Simulation summary

With r²SCAN+U shifted to the HSE06 gap, we obtain for Cs2F7Ni2Tl in I4/mmm a RI (long-wavelength limit) of 1.67, an optical dielectric constant of 2.79, a n(589 nm) of 1.69, a static electronic birefringence of 0.004, a birefringence Δn at 589 nm of 0.006 and a constringence of 50.
Calculations on GeK2SSe2 in P-1 with r²SCAN+rVV10 shifted to the HSE06 gap yield a RI (long-wavelength limit) of 2.05, an optical dielectric constant of 4.19, a n(589 nm) of 2.14, a static electronic birefringence of 0.188, a birefringence Δn at 589 nm of 0.227 and a constringence of 15.
With r²SCAN shifted to the HSE06 gap, we obtain for Cu2ZnSiSe2S2 in C2 a RI (long-wavelength limit) of 2.61, an optical dielectric constant of 6.81, a n(589 nm) of 2.86, a static electronic birefringence of 0.084, a birefringence Δn at 589 nm of 0.088 and an absorption threshold for vertical transitions at α = 1 μm⁻¹ of 2.16 eV.
With r²SCAN shifted to the HSE06 gap, we obtain for K2SnCl4·H2O in Pnma a RI (long-wavelength limit) of 1.76, an optical dielectric constant of 3.10, a n(589 nm) of 1.80, a static electronic birefringence of 0.051, a birefringence Δn at 589 nm of 0.062 and a constringence of 24.